Calculated properties

Crystal	Symmetry	Method	Result
AgGa4Al7	P-3m1	r2SCAN	C11 116 GPa; C12 61.7 GPa; C13 68.5 GPa; C33 110 GPa; C44 16.3 GPa; C14 1.3 GPa
AuInAs2	C2/m	r2SCAN	C46 -8.8 GPa
Pd2AsO4	P-1	r2SCAN	C45 10.0 GPa; C46 1.1 GPa; C56 1.7 GPa
La3NiSiS7	P1	r2SCAN	C11 100 GPa; C12 45.8 GPa; C13 46.0 GPa; C22 111 GPa; C23 43.7 GPa; C33 112 GPa
rhombohedral Bi2MgTe4	R-3m, rhombohedral	r²SCAN+rVV10	C11 72.3 GPa; C12 22.8 GPa; C13 19.4 GPa; C33 36.8 GPa; C44 18.0 GPa; C14 6.6 GPa
triclinic Ag2CuPO4	P1, triclinic	r2SCAN	C24 -12.9 GPa; C25 -8.1 GPa; C26 -6.7 GPa; C34 -17.8 GPa; C35 -12.7 GPa; C36 8.3 GPa
monoclinic Y6InAs2Te3	C2/m, monoclinic	r²SCAN+rVV10	C44 70.1 GPa; C55 36.3 GPa; C66 29.8 GPa; C15 18.3 GPa; C25 -10.2 GPa; C35 -7.7 GPa
monoclinic Y3HfZr2N6	C2/m, monoclinic	r2SCAN	C11 421 GPa; C12 108 GPa; C13 121 GPa; C22 422 GPa; C23 122 GPa; C33 419 GPa
orthorhombic ordered LaSb0.75As0.25	Cmmm, orthorhombic	r²SCAN+rVV10	C44 23.8 GPa; C55 63.5 GPa; C66 23.8 GPa
Sr8AsP5	I-4	r²SCAN+rVV10	C11 89.4 GPa; C12 21.2 GPa; C13 21.2 GPa; C33 92.0 GPa; C44 19.0 GPa; C66 17.1 GPa
orthorhombic La2PtCu	Amm2, orthorhombic	r2SCAN	C44 10.7 GPa; C55 20.6 GPa; C66 13.5 GPa
tetragonal La2Rh3PdAs4	P-4m2, tetragonal	r2SCAN	C11 198 GPa; C12 82.2 GPa; C13 112 GPa; C33 207 GPa; C44 55.5 GPa; C66 24.8 GPa
monoclinic Ca5Si4	C2/m, monoclinic	r2SCAN	C11 69.7 GPa; C12 36.1 GPa; C13 31.8 GPa; C22 103 GPa; C23 25.1 GPa; C33 90.5 GPa
orthorhombic Zr2ZnAs	Amm2, orthorhombic	r2SCAN	C11 196 GPa; C12 111 GPa; C13 80.1 GPa; C22 178 GPa; C23 83.2 GPa; C33 244 GPa
monoclinic La2CuS4	P21/m, monoclinic	r2SCAN	C46 -0.8 GPa
rhombohedral Mg2ZrSnO6	R3, rhombohedral	r2SCAN	C11 307 GPa; C12 124 GPa; C13 102 GPa; C33 269 GPa; C44 99.6 GPa; C14 3.6 GPa
orthorhombic ZrPdPt	Cmcm, orthorhombic	r2SCAN	C11 262 GPa; C12 168 GPa; C13 137 GPa; C22 214 GPa; C23 140 GPa; C33 300 GPa
monoclinic Ba6SrIr	C2/c, monoclinic	r2SCAN	C44 5.7 GPa; C55 5.9 GPa; C66 4.4 GPa; C15 -2.9 GPa; C25 1.3 GPa; C35 1.9 GPa
monoclinic HfTa6Mo2	C2/m, monoclinic	r2SCAN	C46 -11.4 GPa
triclinic PdVF6	P-1, triclinic	r²SCAN+U	C45 -0.2 GPa; C46 10.7 GPa; C56 21.8 GPa
tetragonal LaFeAsO	-	r2SCAN	C11 169 GPa; C12 50.5 GPa; C13 55.4 GPa; C33 101 GPa; C44 42.0 GPa; C66 61.4 GPa
ScTi2Zn9	R-3m	r2SCAN	C11 198 GPa; C12 60.2 GPa; C13 62.5 GPa; C33 198 GPa; C44 72.3 GPa; C14 2.1 GPa
triclinic MgCr2Sb2(PO4)4	P-1, triclinic	r²SCAN+U	C24 -4.6 GPa; C25 -12.9 GPa; C26 2.0 GPa; C34 -9.9 GPa; C35 -2.9 GPa; C36 14.3 GPa
triclinic HgC12N6H8Cl2	P-1, triclinic	r²SCAN+rVV10	C44 8.1 GPa; C55 11.3 GPa; C66 5.9 GPa; C14 -0.2 GPa; C15 -11.7 GPa; C16 4.9 GPa